When Ca2NiPt [Pm-3m] is calculated with r²SCAN, the volume of the unit cell (Z = 4) is 327.4 Å³.
When BaPbHf2O6 [P4/mmm, No. 123] is calculated with LDA, the volume of the unit cell is 138.0 Å³ and the number of formula units Z is 1.
We ran PBE+D3 on Cs2TeI6 [Fm-3m, No. 225] and found that its volume of the unit cell is 1598 Å³ and its number of atoms in the cell is 36.
When ZrMnZnCu3 [R3m, No. 160] is calculated with PBEsol, the volume of the unit cell (hexagonal axes) is 246.9 Å³ and the number of atoms in the cell is 18.
When VNi3Si8 [Cmmm] is calculated with PBE, the volume of the unit cell (24 atoms) is 334.1 Å³.
We ran MACE-MPA-0 (machine-learned potential) on Na2HgSiSSe3 [Cm, No. 8] and found that its volume of the unit cell is 423.3 Å³ and its number of atoms in the cell is 16.
When LiAgGa2Se4 [I-42m, No. 121] is calculated with PBEsol, the volume of the unit cell (Z = 2) is 375.0 Å³ and the volume per atom is 23.44 Å³.
When VReO6 [R3, No. 146] is calculated with r2SCAN+U, the volume of the unit cell (hexagonal axes, 24 atoms) is 291.8 Å³ and the volume per atom is 12.16 Å³.
When Mn3Al4 [I4/mmm] is calculated with r²SCAN, the volume of the unit cell is 201.2 Å³ and the number of atoms in the cell is 14.
When TiVGe [Pnma, No. 62] is calculated with MACE-MPA-0 (machine-learned potential), the volume of the unit cell (Z = 4) is 179.8 Å³.
We ran PBE on GaSb and found that its volume of the unit cell is 240.1 Å³ and its number of formula units Z is 4.
We ran r²SCAN on Sc5BiSe4 [Immm, No. 71] and found that its volume of the unit cell (Z = 2) is 434.5 Å³.
We ran EAM (force field) on CoNi [P4/nmm] and found that its volume of the unit cell is 46.33 Å³ and its number of atoms in the cell is 4.
When CaIn [Pm-3m] is calculated with PBEsol, the volume of the unit cell is 54.66 Å³ and the number of formula units Z is 1.
We ran r²SCAN on AgAu7CuSn2 [Cm] and found that its volume of the unit cell (22 atoms) is 412.3 Å³.
We ran PET-OMat-S+D3(BJ) (machine-learned potential) on CdIn2SeTe3 [P1, No. 1] and found that its volume of the unit cell (Z = 1) is 232.5 Å³.